Calculated properties

Rb3B6O10Cl in R3m was studied in r²SCAN + SOC, where its valence-band spin-splitting energy equals 16 meV, its VB spin-splitting coefficient α equals 0.13 eV Å and its magnitude of the conduction-band spin splitting equals 0.00 meV. Within r²SCAN + SOC, K3LuP2O8 in P21/m is found to have a valence-band spin-splitting energy of 0.00 meV, a VB spin-splitting coefficient α of 0.00 eV Å, a magnitude of the conduction-band spin splitting of 0.00 meV and a conduction-band spin-splitting constant α of 0.00 eV Å. Within r²SCAN + SOC, GaSeF in Pnnm is found to have a valence-band spin-splitting energy of 0.00 meV, a VB spin-splitting coefficient α of 0.00 eV Å, a magnitude of the conduction-band spin splitting of 0.00 meV and a conduction-band spin-splitting constant α of 0.00 eV Å. Within r²SCAN + SOC, CoZrAs in F-43m is found to have a valence-band spin-splitting energy of 0.00 meV, a VB spin-splitting coefficient α of 0.07 eV Å, a magnitude of the conduction-band spin splitting of 0.00 meV and a conduction-band spin-splitting constant α of 0.06 eV Å. Within r²SCAN + SOC, MgAlO5P in P21/c is found to have a valence-band spin-splitting energy of 0.00 meV, a VB spin-splitting coefficient α of 0.00 eV Å, a magnitude of the conduction-band spin splitting of 0.00 meV and a conduction-band spin-splitting constant α of 0.00 eV Å. Within r²SCAN + SOC, Ag2NaPS4 in I-42m is found to have a valence-band spin-splitting energy of 0.00 meV, a VB spin-splitting coefficient α of 0.14 eV Å and a magnitude of the conduction-band spin splitting of 0.00 meV. GeF2 in C2/c was studied in r²SCAN + SOC, where its valence-band spin-splitting energy equals 0.00 meV, its VB spin-splitting coefficient α equals 0.00 eV Å, its magnitude of the conduction-band spin splitting equals 0.00 meV and its conduction-band spin-splitting constant α equals 0.00 eV Å. Within r²SCAN + SOC, CeSrTl2S4 in P2/m is found to have a valence-band spin-splitting energy of 0.00 meV, a VB spin-splitting coefficient α of 0.00 eV Å, a magnitude of the conduction-band spin splitting of 0.00 meV and a conduction-band spin-splitting constant α of 0.00 eV Å. ZnLa6Ge2S14 in P3 was studied in r²SCAN + SOC, where its valence-band spin-splitting energy equals 0.00 meV and its magnitude of the conduction-band spin splitting equals 2 meV. Within r²SCAN + SOC, Pa2CaSe6 in C2/m is found to have a valence-band spin-splitting energy of 0.00 meV, a VB spin-splitting coefficient α of 0.00 eV Å, a magnitude of the conduction-band spin splitting of 0.00 meV and a conduction-band spin-splitting constant α of 0.00 eV Å. Within r²SCAN + SOC, paracelsian (Al2BaSi2O8) is found to have a valence-band spin-splitting energy of 0.00 meV, a VB spin-splitting coefficient α of 0.00 eV Å, a magnitude of the conduction-band spin splitting of 0.00 meV and a conduction-band spin-splitting constant α of 0.00 eV Å. Ba2V2O7 in C2/m was studied in r²SCAN + SOC, where its valence-band spin-splitting energy equals 0.00 meV, its VB spin-splitting coefficient α equals 0.00 eV Å, its magnitude of the conduction-band spin splitting equals 0.00 meV and its conduction-band spin-splitting constant α equals 0.00 eV Å. BeRb4As2 in R-3m was studied in r²SCAN + SOC, where its valence-band spin-splitting energy equals 0.00 meV, its VB spin-splitting coefficient α equals 0.00 eV Å, its magnitude of the conduction-band spin splitting equals 0.00 meV and its conduction-band spin-splitting constant α equals 0.00 eV Å. Rh2TlLi3O6 in C2/m was studied in r²SCAN + SOC, where its valence-band spin-splitting energy equals 0.00 meV, its VB spin-splitting coefficient α equals 0.00 eV Å, its magnitude of the conduction-band spin splitting equals 0.00 meV and its conduction-band spin-splitting constant α equals 0.00 eV Å. BeP2N4 in R-3 was studied in r²SCAN + SOC, where its valence-band spin-splitting energy equals 0.00 meV, its VB spin-splitting coefficient α equals 0.00 eV Å, its magnitude of the conduction-band spin splitting equals 0.00 meV and its conduction-band spin-splitting constant α equals 0.00 eV Å. Within r²SCAN + SOC, C16H12BrFO2S in P-1 is found to have a valence-band spin-splitting energy of 0.00 meV, a VB spin-splitting coefficient α of 0.00 eV Å, a magnitude of the conduction-band spin splitting of 0.00 meV and a conduction-band spin-splitting constant α of 0.00 eV Å. Within r²SCAN + SOC, InLaBaO4 in Pca21 is found to have a valence-band spin-splitting energy of 1 meV and a magnitude of the conduction-band spin splitting of 0.00 meV. AlRb3Se3 in C2/m was studied in r²SCAN + SOC, where its valence-band spin-splitting energy equals 0.00 meV, its VB spin-splitting coefficient α equals 0.00 eV Å, its magnitude of the conduction-band spin splitting equals 0.00 meV and its conduction-band spin-splitting constant α equals 0.00 eV Å. SiO2 in C2/m was studied in r²SCAN + SOC, where its valence-band spin-splitting energy equals 0.00 meV, its VB spin-splitting coefficient α equals 0.00 eV Å, its magnitude of the conduction-band spin splitting equals 0.00 meV and its conduction-band spin-splitting constant α equals 0.00 eV Å. Within r²SCAN + SOC, CaCs2H4 in I4/mmm is found to have a valence-band spin-splitting energy of 0.00 meV, a VB spin-splitting coefficient α of 0.00 eV Å, a magnitude of the conduction-band spin splitting of 0.00 meV and a conduction-band spin-splitting constant α of 0.00 eV Å. LiRaP in Pnma was studied in r²SCAN + SOC, where its valence-band spin-splitting energy equals 0.00 meV, its VB spin-splitting coefficient α equals 0.00 eV Å, its magnitude of the conduction-band spin splitting equals 0.00 meV and its conduction-band spin-splitting constant α equals 0.00 eV Å. Rb3Nb3O12B2 in P31m was studied in r²SCAN + SOC, where its valence-band spin-splitting energy equals 0.00 meV, its magnitude of the conduction-band spin splitting equals 0.00 meV and its conduction-band spin-splitting constant α equals 0.06 eV Å. Cs5PS4Cl2 in Amm2 was studied in r²SCAN + SOC, where its valence-band spin-splitting energy equals 2 meV and its magnitude of the conduction-band spin splitting equals 1 meV. Within r²SCAN + SOC, In(NO3)3·5H2O in C2/c is found to have a valence-band spin-splitting energy of 0.00 meV, a VB spin-splitting coefficient α of 0.00 eV Å, a magnitude of the conduction-band spin splitting of 0.00 meV and a conduction-band spin-splitting constant α of 0.00 eV Å.